formula; symmetry; method; states at the Fermi level [per eV per atom]
La4In2C; I41/amd; DFT-r2SCAN; 0.73
AuCuY2; P2_1/m; DFT-r2SCAN; 0.74
Pt3Zr5; P6_3/mcm; DFT-r2SCAN; 0.97
Al8LaCa3; P3m1; DFT-r2SCAN; 0.48
Mg6Ca; Pnma; DFT-r2SCAN; 0.39
Sc2Sr2Si2O; I4/mmm; DFT-r2SCAN; 0.042
AlAg4Y5; P4/mmm; DFT-r2SCAN; 0.54
Sc5PdIn4; P4/mmm; DFT-r2SCAN; 0.58
HfAg2RbBr8; P-1; r2SCAN+rVV10; 0.19
TiMoCo6; Pmm2; DFT-r2SCAN; 0.80